trigonal Na4BaSrO4 (space group No. 164), ion: Na, by: vacancy by the learned potential PET-MAD (on structures that it relaxed and DFT didn't) → Na vacancy migration barrier from a machine-learned potential 0.20 eV, Na vacancy migration barrier for 3D diffusion (machine-learning potential) 3.67 eV
monoclinic NaBaBO3 (space group No. 12), ion: Na, by: vacancy by the learned potential PET-MAD (on structures that it relaxed and DFT didn't) → Na vacancy migration barrier from a machine-learned potential 0.77 eV, Na vacancy migration barrier for 3D diffusion (machine-learning potential) 3.40 eV